formula & space group & method & result \\
\hline
orthorhombic Cd$_{4}$S$_{3}$Te & Cmmm, #65 & PET-MAD-S 1.6 (machine-learned potential) & unit cell volume 353.9 Å³; number of formula units Z 2; volume per atom 22.12 Å³ \\
trigonal Al$_{8}$YZr$_{3}$ & P3m1, #156 & N12 & unit cell volume (12 atoms) 215.7 Å³ \\
Fe3Si & Fm-3m & GGA-PBE & unit cell volume 175.8 Å³; number of atoms in the cell 16 \\
orthorhombic CdSe$_{3}$Zn$_{2}$ & Cmc2$_{1}$, #36 & r2SCAN+rVV10 & unit cell volume (Z = 4) 582.0 Å³ \\
rhombohedral O$_{8}$Sr$_{3}$V$_{2}$ & R$\bar{3}$m, #166 & PET-MAD-S 1.6 (machine-learned potential) & unit cell volume (hexagonal axes) 547.7 Å³; number of atoms in the cell 39 \\
monoclinic AsGa$_{2}$La$_{4}$N$_{5}$ & C2/c, #15 & r2SCAN+rVV10 & unit cell volume (48 atoms) 860.2 Å³; volume per atom 17.92 Å³ \\
tetragonal Cu$_{2}$O$_{2}$Sr & I4$_{1}$/amd, #141 & PET-OMat-S (machine-learned potential) & unit cell volume (Z = 4) 300.0 Å³ \\
Pd8InGe2 & Immm & r²SCAN & unit cell volume 342.5 Å³; number of atoms in the cell 22 \\
tetragonal Cs$_{2}$F$_{6}$V & I4/mmm, #139 & r²SCAN & unit cell volume 363.1 Å³; number of formula units Z 2 \\
tetragonal Hg$_{2}$STe & I$\bar{4}$2d, #122 & r²SCAN & unit cell volume 487.0 Å³; number of formula units Z 4; volume per atom 30.44 Å³ \\
hexagonal MoSe$_{4}$W & P$\bar{6}$m2, #187 & PBE+D3(BJ) & unit cell volume 118.8 Å³; number of formula units Z 1 \\
orthorhombic Ca$_{2}$CdO$_{3}$ & Immm, #71 & TM & unit cell volume (12 atoms) 163.4 Å³ \\
TaGeSi & P3212 & r²SCAN & unit cell volume 136.9 Å³; number of formula units Z 3 \\
monoclinic O$_{4}$WZn & - & r2SCAN+rVV10 & unit cell volume 130.1 Å³; number of atoms in the cell 12 \\
triclinic Al$_{4}$As$_{2}$GaN$_{3}$ & P1, #1 & HSE & unit cell volume 144.8 Å³; number of formula units Z 1; volume per atom 14.48 Å³ \\
Mg2ZrO4 & Imma & vdW-DF3-opt2 & unit cell volume 333.8 Å³; number of atoms in the cell 28; volume per atom 11.92 Å³ \\